Computed values

compound & symmetry & functional & remark & magnetic moment [μB per formula unit] \\
\hline
Ga$_4$Na$_8$Ni$_3$ & #129 & r²SCAN+rVV10 & - & 0.00 \\
AsMnNaO$_4$ & #62 & HSEsol & not the ground state & 5.00 \\
Pr3Ru2Ge2 & Pbcm & r2SCAN meta-GGA & 4f moments left out & 0.00 \\
Co$_2$Sc & #227 & DFT (PBE) & - & 1.76 \\
Li6Nb2O7 & P-1 & r2SCAN meta-GGA & - & 0.00 \\
TaTi2O6 & P42/mnm & HSEsol & - & 1.00 \\
BiLu$_2$O & #129 & HSE06 hybrid DFT & - & 0.00 \\
AgCdCuSe$_4$Sn & #82 & r²SCAN+rVV10 & - & 0.00 \\
MnP-type PRu & - & DFT (PBE) & - & 0.00 \\
KSbF6 & I4/m & PBE0 & - & 0.00 \\
Fe$_2$Sc$_3$Zn & #123 & r2SCAN meta-GGA & - & 3.05 \\
Fe$_3$Pd$_2$Pt & #65 & r2SCAN meta-GGA & - & 10.60 \\
CsTiCl4 & Cmcm & r²SCAN+U+rVV10 & - & 0.00 \\
LiCaBi & Pnma & r2SCAN meta-GGA & - & 0.00 \\
Mg(NO3)2·2H2O & P21/c & r²SCAN+rVV10 & - & 0.00 \\
Br$_8$Li$_2$PuSn & #2 & r²SCAN+rVV10 & - & 0.00 \\
BeHgMnTe$_3$ & #44 & revPBE0 & not the ground state & 5.00 \\
Ni$_5$Th & #191 & r2SCAN meta-GGA & - & 1.31 \\
Ca$_3$P$_2$ & #62 & r²SCAN+rVV10 & - & 0.00 \\
Hf3InB4Bi & P3m1 & r2SCAN meta-GGA & - & 0.00 \\
Li2TiSiO5 & P4/nmm & r²SCAN+D4 & - & 0.00 \\
CaPtSi$_3$ & #107 & DFT (PBEsol) & - & 0.00 \\
O$_6$VW$_2$ & #136 & r2SCAN meta-GGA & - & 0.00 \\
O$_6$Pb$_2$SbV & #123 & HSE06 hybrid DFT & another spin order may be lower & 1.94 \\
Cl$_4$MnNa$_2$ & #55 & WC+U & other calculations of this phase find no net moment & 5.00 \\
AgBiC$_2$O$_6$ & #148 & r2SCAN meta-GGA & - & 0.00 \\
Al$_3$Ti & #166 & r2SCAN meta-GGA & - & 0.00 \\
MnRu$_3$Sc$_2$Si$_4$ & #21 & r2SCAN meta-GGA & another spin order may be lower & 2.66 \\
Al$_5$Co$_2$NiRhRu & #38 & r2SCAN meta-GGA & another spin order may be lower & 0.56 \\
As$_3$Ba$_4$CsLi$_3$ & #156 & r²SCAN+rVV10 & the magnetic order is undecided & 1.06 \\
pyrochlore O$_7$Sc$_2$Si$_2$ & - & HSE06 hybrid DFT & - & 0.00 \\
AlNiO$_6$Pr$_2$ & #148 & optB88-vdW+U+SOC & another spin order may be lower & 4.91 \\